Computed values

With PBE0, we obtain for P on Si's site in ZrSiO4 in I41/amd (remark: some electrons of P_Si(-3) may be the host's own) a transition level above valence band (-1/-3) of 6.62 eV.
Calculations on a Va_O center in Rb2BaCr2O8 in R-3m, #166 (site 6c at 0 0 0.33) with r2SCAN with HSE06 band edges (remark: further charges may be stable) yield a transition level above valence band (+2/+1) of 2.79 eV, a transition level below conduction band (+2/+1) of 1.68 eV, a transition level above valence band (+1/0) of 3.58 eV and a transition level below conduction band (+1/0) of 0.89 eV.
Calculations on Cu on Hg's site in Cu2HgSiS4 in Pmn21 with DD-RSH-CAM yield a transition level above valence band (0/-1) of 0.70 eV and a transition level below conduction band (0/-1) of 1.44 eV.
Calculations on a Mn_Rh center in Rh2O3(II) with HSE (remark: further charges may be stable) yield a transition level above valence band (+1/0) of 0.26 eV, a transition level below conduction band (+1/0) of 2.28 eV, a transition level above valence band (0/-1) of 1.35 eV and a transition level below conduction band (0/-1) of 1.19 eV.
With r²SCAN, we obtain for the (Sn_Ga + N_As) complex in ZB GaAs a transition level above valence band (+1/0) of 0.75 eV and a transition level above valence band (0/-1) of 0.93 eV.
Calculations on a S_P center in wurtzite BP with HSE (remark: further charges may be stable) yield a transition level above valence band (+1/0) of 1.65 eV and a transition level below conduction band (+1/0) of 0.06 eV.
With r2SCAN+rVV10 with HSE06 band edges, we obtain for a Br_S center in InSiS3 in C2/m, #12 (site 4i at 0.43 0 0.74) (remark: further charges may be stable) a transition level above valence band (+1/-1) of 1.61 eV and a transition level below conduction band (+1/-1) of 0.68 eV.
Calculations on P on S's site in HfS3 in P21/m (site 2e at 0.03 0.25 0.83) with HSE yield a transition level above valence band (0/-1) of 1.27 eV and a transition level below conduction band (0/-1) of 0.70 eV.